BiAlF6 (R-3) was studied in DFT-r2SCAN, where its conventional cell volume (hexagonal axes, 24 atoms) equals 260.6 Å³.

cadmium telluromolybdate (CdMoTeO₆) (P4̄2₁m) was studied in r²SCAN+rVV10, where its conventional cell volume equals 248.9 Å³ and its number of formula units Z equals 2.

Within r²SCAN+rVV10, Pt₃S₄ (R3̄m) is found to have a conventional cell volume (hexagonal axes, Z = 3) of 373.4 Å³.

Within DFT (LDA), Ca₂MgZnN (P4/mmm) is found to have a conventional cell volume of 95.98 Å³, a number of formula units Z of 1 and a volume per atom of 19.20 Å³.

LaMnSbO (P4/nmm) was studied in DFT-PBE (remark: not the ground state), where its conventional cell volume equals 169.7 Å³ and its number of formula units Z equals 2.

Within DFT-PBEsol, ZnGeN2 (R3m) is found to have a conventional cell volume (hexagonal axes) of 138.0 Å³ and a number of atoms in the cell of 12.

Within DFT-PBEsol, W₃TiC₄ (P6̄m2) is found to have a conventional cell volume (Z = 1) of 82.56 Å³ and a volume per atom of 10.32 Å³.

CoNiCu₃ (Imm2) was studied in EAM (force field), where its conventional cell volume (Z = 2) equals 114.8 Å³.